MgSnO3 (space group P4mm) / r2SCAN meta-GGA / cell volume V 68.30 Å³ / number of atoms in the cell 5
calcium iridium aluminum silicide (CaIrAlSi₂) (space group I4̄m2) / r2SCAN meta-GGA / unit cell volume 168.4 Å³ / number of atoms in the cell 10
thallium tantalum fluoride (TlTaF₆) (space group R3̄) / DFT (PBEsol) / unit cell volume (hexagonal axes) 623.9 Å³ / number of atoms in the cell 24
SnGeSe₄ (space group P2/m) / PBE+D3(BJ) / cell volume V 142.6 Å³ / number of formula units Z 1
zinc-blende CdS (space group F-43m) / DFT (PBE) / unit cell volume 209.2 Å³ / number of formula units Z 4 / volume per atom 26.14 Å³
AgIn2Sn2 (space group I4mm) / SevenNet-0 (machine-learned potential) / conventional cell volume 256.8 Å³ / number of formula units Z 2
intermetallic Mn₂Pt₃Ni₃ (space group P4mm) / MACE-MPA-0 (machine-learned potential) / cell volume V (Z = 1) 108.1 Å³
cesium gadolinium sulfide (CsGdS₂) (space group P6₃/mmc) / r2SCAN meta-GGA / unit cell volume (8 atoms) 238.3 Å³
Sc6BiSbPS3 (space group C2) / DFT (PBEsol) / conventional cell volume 476.6 Å³ / number of formula units Z 2
scandium indium nitride (ScInN₂) (space group C2/m) / SevenNet-l3i5+D3(BJ) (machine-learned potential) / unit cell volume 288.4 Å³ / number of formula units Z 6
calcium yttrium indium sulfide (CaY₂InS) (space group P4/mmm) / MS0 / unit cell volume 142.0 Å³ / number of formula units Z 1
scandium indium aluminum nitride (Sc₃InAl₂N₆) (space group Amm2) / PET-OMAD-S (machine-learned potential) / unit cell volume (Z = 2) 253.1 Å³